{"compound": "C10H18O6", "space_group": "P21/c", "method": "r2SCAN+rVV10", "me* at 13° from c [m_e]": 0.99, "effective electron mass at 13° to the a* axis [m_e]": 1.0, "effective electron mass in the b direction [m_e]": 3.3}
{"compound": "Mg2HfVO6", "space_group": "P1", "method": "r2SCAN+U shifted to the HSE06 gap", "refractive index in the long-wavelength limit": 2.03, "electronic contribution to the dielectric constant": 4.12, "real refractive index (589 nm)": 2.09, "long-wavelength birefringence": 0.078, "Δn at 589 nm": 0.081, "Vd": 20}
{"compound": "Dy2O3 (110) [Ia-3] on top of SnSe (010) [Cmcm]", "method": "r2SCAN+rVV10 with HSE06 band edges", "remark": "4f levels left out", "VBM of the film relative to the substrate [eV]": -2.77, "CBM of the film relative to the substrate [eV]": 2.23}
{"compound": "Sr3Ir", "space_group": "Cmcm", "method": "r2SCAN+rVV10", "theoretical monolayer energy gap [eV]": 0.00}
{"compound": "Cs2HAsO4·2H2O", "space_group": "P21/c", "method": "r²SCAN", "electronic contribution to the dielectric constant": 2.47, "ionic contribution to the dielectric constant": 4.65, "refractive index (RI)": 1.57, "birefringence": 0.011, "sub-bandgap reflectance": 0.050, "electronic part of the polarisability (αel) [Å³ per formula unit]": 15.8}
{"compound": "CaYIr2Ga", "space_group": "Imm2", "method": "GGA-PBEsol", "Debye temperature from elastic constants [K]": 265.8}
{"compound": "RbNaTcBr6", "space_group": "P-31c", "method": "r2SCAN+rVV10", "shortest Tc–Br distance [Å]": 2.52, "shortest Na–Br distance [Å]": 2.91, "shortest Rb–Br distance [Å]": 3.35}
{"compound": "Ac5Pu2S12", "space_group": "C2/m", "method": "r2SCAN+rVV10", "energy separation between the spin-up and spin-down valence band maxima [eV]": 0.18, "width of the fully spin-polarized energy window above the CBM [eV]": 0.35}
{"compound": "Ag2HgGeF8", "space_group": "P2/m", "method": "r²SCAN", "⟨q_Bader⟩(Ag) [e]": 0.84, "⟨q_Bader⟩(Hg) [e]": 1.29, "⟨q_Bader⟩(Ge) [e]": 2.79, "⟨q_Bader⟩(F) [e]": -0.72}
{"compound": "Pd2In3", "space_group": "P-3m1", "method": "r²SCAN", "ħω_p [eV]": 5.75, "rms Fermi velocity ⟨v_F²⟩^(1/2) [×10⁵ m/s]": 9.73, "ρ0λ product [×10⁻¹⁶ Ω m²]": 14.9, "ħω_p,min [eV]": 4.75, "largest intraband plasma frequency [eV]": 6.19, "ρ0λ along the best axis [×10⁻¹⁶ Ω m²]": 13.3}
{"compound": "Hf2Se3Te", "space_group": "P3m1", "system": "-2.25% uniaxial strain along [1-100]", "method": "HSE06+D3(BJ)", "average DOS within approximately ±0.2 eV of the Fermi level [states/eV per atom]": 0.129, "energy difference ΔE with respect to the unstrained lattice [meV per atom]": 4.351, "uniaxial tensile stress (negative in compression) [GPa]": -2.572}
{"compound": "SrCoAgP", "space_group": "P4/nmm", "method": "r2SCAN+SOC", "Co orbital magnetic moment (spin quantization axis along c) [μB]": 0.008, "Co orbital magnetic moment (spin quantization axis along a) [μB]": 0.008}
{"compound": "YBO3 (100) [Cmcm] on an AgInS2 (101) [I-42d] substrate", "method": "r2SCAN+rVV10", "work of separation (WoS) [J/m2]": 1.14, "d_min (film–substrate) [Å]": 2.14, "dipole-induced potential shift at the interface [eV]": -1.88}
{"compound": "BaZnTe2O7", "space_group": "Ama2", "system": "Te vacancy, site 4b at 0.25 0.43 0.25, in the growth that favours it most", "method": "r2SCAN with HSE06 band edges", "remark": "further charges may be stable", "midgap formation energy [eV]": 4.47}
{"compound": "SnMoSe4", "space_group": "Cm", "method": "HSE", "remark": "doubtful: it includes the strain energy of another functional's geometry", "E_f [eV/atom]": -0.24}
{"compound": "D0a TiCu3", "system": "uniaxial [100] strain of -1.5%", "method": "HSE12", "volume [Å^3/atom]": 12.8}